Crystal  Symmetry  System  Theory  Result  experiment
Ge2 Ni1 Pt1 Zr2  R3m, rhombohedral  -  DFT-PBEsol  wavenumber of the lowest-lying optical phonon at the Brillouin zone centre (negative if imaginary) 102.5 cm^-1  -
ordered Rb0.5K0.5Sr0.75Ca0.25P  Fmm2, orthorhombic  -  DFT (r2SCAN)  wavenumber of the lowest-lying optical phonon at the Brillouin zone centre (negative if imaginary) 30.21 cm^-1; ⟨ε∞⟩ 5.037; mean long-wavelength refractive index 2.244  -
PdCoO2 delafossite  -  +1.2% biaxial strain in the (0001) plane  DFT (r2SCAN)  wavenumber of the lowest-lying optical phonon at the Brillouin zone centre (negative if imaginary) 162.2 cm^-1  -
Mg2 O4 Si1  P-3m1, trigonal  -  r2SCAN+D3(BJ)  wavenumber of the lowest-lying optical phonon at the Brillouin zone centre (negative if imaginary) 153.2 cm^-1; ⟨ε∞⟩ 2.713; mean long-wavelength refractive index 1.647; double refraction (ne − no) 0.025  Mg2 O4 Si1 (forsterite, Pnma): size of the birefringence 0.035 (at 589 nm); Mg2 O4 Si1 (olivine): refractive index 1.651 (at 589 nm, mean index)